DFT results

| Crystal | Space group | Functional | Mean interband ε″ (800–2500 nm) |
|---|---|---|---|
| DyAu3Al7 | R-3c | r2SCAN meta-GGA | 25 |